Calculated properties

Compound; Symmetry; Method; ρ_calc [g cm⁻³]; E_hull (compound itself excluded from the hull) [meV atom⁻¹]
CaNiO3; R-3, rhombohedral; r2SCAN+U; 4.36; 115